Computed values

Be4ThN4 [P4_2/mmc] | r²SCAN | conventional cell volume (36 atoms): 346.3 Å³
Lu2C [P-3m1] | DFT-LDA | conventional cell volume: 58.07 Å³ | number of atoms in the cell: 3
defect chalcopyrite CdGa2Se4 [I-4] | PET-OMAD-S (machine-learned potential) | conventional cell volume: 353.8 Å³ | number of atoms in the cell: 14 | volume per atom: 25.27 Å³
NaVTiO4 [Pnma] | PBE+U | conventional cell volume: 324.0 Å³ | number of formula units Z: 4
Sc2SbO [Pmmn] | r²SCAN | conventional cell volume: 144.2 Å³ | number of formula units Z: 2
YAl2BSb4 [P3m1] | PET-OMAD-S (machine-learned potential) | conventional cell volume: 222.3 Å³ | number of formula units Z: 1
chalcopyrite ZnSiP2 [I-42d] | r²SCAN | conventional cell volume (16 atoms): 302.0 Å³
Sr6Cu2In [Immm] | r²SCAN | conventional cell volume: 1325 Å³ | number of atoms in the cell: 36 | volume per atom: 36.80 Å³
Zr3Ru4Ga [P4/mmm] | GGA-PBEsol | conventional cell volume: 128.2 Å³ | number of formula units Z: 1
Ca2PtAu2 [C2/m] | r²SCAN | conventional cell volume (20 atoms): 458.4 Å³
KCuPO4 [Pbca] | r²SCAN | conventional cell volume (Z = 8): 821.0 Å³
Hf3Fe2Ge3 [Cmcm] | GGA-PBE | conventional cell volume (Z = 4): 518.4 Å³ | volume per atom: 16.20 Å³
P2O2I5Cl [P1] | optB86b-vdW | conventional cell volume: 342.7 Å³ | number of formula units Z: 1
Pb2ScTaO6 [P4/mmm] | GGA-PBEsol | conventional cell volume (10 atoms): 133.1 Å³
Sr(N3)Cl [P21/m] | r2SCAN+rVV10 | conventional cell volume: 166.2 Å³ | number of formula units Z: 2 | volume per atom: 16.62 Å³
Hg3Pb2S2Te3 [Cm] | r²SCAN | conventional cell volume (20 atoms): 670.4 Å³